Simulation summary

Sr2Bi2O7 [Imma] was studied in r²SCAN, where its elastic stiffness constant C11 equals 224 GPa, its elastic stiffness constant C12 equals 88.0 GPa, its elastic stiffness constant C13 equals 60.8 GPa, its elastic stiffness constant C22 equals 185 GPa, its elastic stiffness constant C23 equals 77.0 GPa and its elastic stiffness constant C33 equals 198 GPa.
Within r²SCAN, ScHfRu2 [Fm-3m] is found to have an elastic stiffness constant C11 of 349 GPa, an elastic stiffness constant C12 of 102 GPa and an elastic stiffness constant C44 of 70.3 GPa.